## Y2Ni6SiB (R-3m)
r²SCAN results
cell volume (hexagonal axes): 413.7 Å³
number of formula units Z: 3